DFT results

According to DFT (r2SCAN), GaAl3BP5 (R3m) has a cell volume (hexagonal axes) of 562.4 Å³ and a number of atoms in the cell of 30.
At the DFT (r2SCAN) level, ZrRu2Si2 (I4/mmm) shows a conventional cell volume of 155.1 Å³ and a number of atoms in the cell of 10.
At the r²SCAN+U level, SrAg2PuF8 (Pmmm) shows a cell volume (Z = 1) of 185.5 Å³ and a volume per atom of 15.46 Å³.
According to DFT (PBEsol), PdNiInSn (P4mm) has a volume of the conventional unit cell (4 atoms) of 69.01 Å³.
At the optB86b-vdW level, InAsO2 (R-3m) shows a unit cell volume (hexagonal axes, 12 atoms) of 177.9 Å³.
At the DFT (r2SCAN) level, ZrNiAu (I4mm) shows a volume of the unit cell (6 atoms) of 99.24 Å³.
According to DFT (r2SCAN), Be2GaO2(BO3) (Imma) has a unit cell volume of 291.6 Å³, a number of formula units Z of 4 and a volume per atom of 8.100 Å³.
At the PET-OMat-S (machine-learned potential) level, KNaPuCl6 (Cm) shows a unit-cell volume of 597.9 Å³ and a number of formula units Z of 2.